With r2SCAN+U, we obtain for the (101) face of yttrium manganese aluminum oxide YMnAlO$_5$ (space group Pbam, orthorhombic) (top layer a half layer of O, then a half layer of Al, a half layer of Al, YO$_4$, a half layer of O and 2 Mn) a surface formation energy of 1.65 J/m2.